formula; symmetry; case; functional; result
Y5Pd2Ag; #140; -; r²SCAN; "average Bader volume per Y atom 19.5 Å³; average Bader volume per Pd atom 32.3 Å³; average Bader volume per Ag atom 39.7 Å³"
OsO3F2; P21/c; at 300 K; r2SCAN+rVV10; "phonon frequency below which 50% of the heat is carried 36 cm⁻¹; phonon frequency below which 90% of the heat is carried 122 cm⁻¹"
Sr2RhIrZn6; #166; Mössbauer hyperfine parameters of 193Ir; r²SCAN; Ir isomer shift relative to Ir metal 0.55 mm/s
ScTa2Fe9; #12; Pb replacing Ta, 1 out of 6; r²SCAN; "mean density of states in a window of roughly ±0.4 eV centred on E_F 0.588 states/eV per atom; spin polarisation near the Fermi level -2.85 %; M_tot per cell 54.06 Bohr magnetons; largest atomic spin magnetic moment 2.527 Bohr magnetons"
Sc6As3PS2; #12; -; r²SCAN; bulk modulus K 97 GPa
PbICl; #62; -; HSE06; "high-frequency relative permittivity 6.41; refractive index n 2.53; optical birefringence 0.121; normal-incidence reflectance below the band gap 0.188; clamped-ion polarisability 13.9 Å³ per formula unit"
La2ZrIr3Ge4; #115; -; r²SCAN; "avg. Bader charge (La) 1.60 e; avg. Bader charge (Zr) 1.50 e; avg. Bader charge (Ir) -1.33 e; avg. Bader charge (Ge) -0.17 e"
SnSi3S4Te4; #1; -; r2SCAN+D3(BJ); average distance between Sn and its 2 nearest neighbours 2.443 Å
Ag2S2O7; #2; -; r²SCAN; "effective mass of electrons at an angle of 27° to the crystallographic b axis 0.50 m₀; electron effective mass m_e* at 23° from a 0.51 m₀; electron effective mass at 22° from c* 0.53 m₀"
Pb7HfSn8Te16; #1; -; r2SCANh; net magnetic moment μ 0.0 μB per atom
CoPd; #51; -3% isotropic strain within the (001) plane; PBEsol; cell volume per atom 12 Å3/atom
SiTeSe; #11; -; HSE06 with spin-orbit coupling; computed band gap 0.0 eV